{"compound": "KMgAs", "space_group": "#129", "method": "DFT-PBEsol", "unit-cell volume (6 atoms) [Å³]": 158.5}
{"compound": "MgMn2MoO6", "space_group": "#1", "method": "r2SCAN+U", "unit cell volume (Z = 1) [Å³]": 109.7}
{"compound": "Rb2CaH4", "space_group": "#139", "method": "MACE-MPA-0+D3(BJ) (machine-learned potential)", "volume of the unit cell [Å³]": 285.2, "number of formula units Z": 2, "volume per atom [Å³]": 20.37}
{"compound": "YTiMoIr2", "space_group": "#119", "method": "DFT-PBEsol", "unit-cell volume (Z = 2) [Å³]": 188.4}
{"compound": "C12H9ClN2O4", "space_group": "P-1", "method": "r2SCAN+rVV10", "cell volume (Z = 2) [Å³]": 555.0, "volume per atom [Å³]": 9.910}
{"compound": "CdAlSbS", "space_group": "#29", "method": "DFT-r2SCAN", "cell volume (Z = 4) [Å³]": 433.0}
{"compound": "dinickel phosphide", "space_group": "#225", "method": "DFT-PBEsol", "cell volume V [Å³]": 139.4, "number of formula units Z": 4}
{"compound": "TaPt", "space_group": "#129", "method": "DFT-PBEsol", "unit-cell volume [Å³]": 65.74, "number of formula units Z": 2, "volume per atom [Å³]": 16.44}
{"compound": "PtAu3", "space_group": "#25", "method": "PET-OMAD-S (machine-learned potential)", "unit cell volume (4 atoms) [Å³]": 65.60, "volume per atom [Å³]": 16.40}
{"compound": "Sn3GeO8", "space_group": "#148", "method": "DFT-PBEsol", "cell volume (hexagonal axes) [Å³]": 378.0, "number of formula units Z": 3}
{"compound": "CuInSe2", "space_group": "C2", "method": "rVV10", "unit-cell volume (8 atoms) [Å³]": 193.9}
{"compound": "HfTaTi2Si4", "space_group": "#47", "method": "PET-OMAD-S (machine-learned potential)", "unit-cell volume [Å³]": 122.5, "number of atoms in the cell": 8}
{"compound": "Mg2NiTaO6", "space_group": "#146", "method": "r2SCAN+U", "unit-cell volume (hexagonal axes) [Å³]": 619.2, "number of formula units Z": 6}
{"compound": "scandium orthoniobate", "space_group": "#12", "method": "r2SCAN+D3(BJ)-ATM", "conventional cell volume [Å³]": 327.3, "number of atoms in the cell": 24}
{"compound": "Er5Si3", "space_group": "#193", "method": "DFT-r2SCAN", "cell volume (Z = 2) [Å³]": 376.5}
{"compound": "Gd2Mn3Fe12Cu2", "space_group": "R-3m", "method": "PBE+U", "unit cell volume (hexagonal axes, 57 atoms) [Å³]": 760.4}